DFT results

CsRb2At3 [P-3m1]
functional: PBEsol
static relative permittivity: 6

SnBS3 [P21/c]
functional: r2SCAN and r2SCAN+rVV10
static relative permittivity: 19

α-MnMoO4-type CrVO4 [C2/m]
functional: r2SCAN+U and HSE06
static relative permittivity: 10

CuAlGeS4 [I-4]
functional: r²SCAN
static relative permittivity: 9

MgH4C4O6 [C2/c]
functional: r²SCAN
static relative permittivity: 4

Li2CaI4 [C2/m]
functional: PBEsol
static relative permittivity: 6

CuMoO4 [P-1]
functional: r2SCAN and HSE06
static relative permittivity: 10

Al2GaN3 [R3]
functional: r²SCAN
static relative permittivity: 9

tolbachite (CuCl2)
functional: r2SCAN+rVV10 and HSE06
static relative permittivity: 6
observed: static permittivity = 10 (at 3 MHz)

SrSc2S4 [Pnma]
functional: r²SCAN
static relative permittivity: 17

Sr2AsBr [R-3m], +3.6% biaxial strain in the (0001) plane, other dimensions held
functional: PBEsol
remark: doubtful
static relative permittivity: 16

Nd2O2Se [P-3m1]
functional: r²SCAN
static relative permittivity: 14

KLaTi2O6 [C2/m], -1% uniaxial strain along [010]
functional: PBEsol
static relative permittivity: 17

Ba2SrPbTeS3 [Pm]
functional: r²SCAN
static relative permittivity: 18

CuMgZnF6 [P42nm]
functional: r2SCAN and HSE06
static relative permittivity: 6

NaCaInF6 [P3]
functional: r²SCAN
static relative permittivity: 9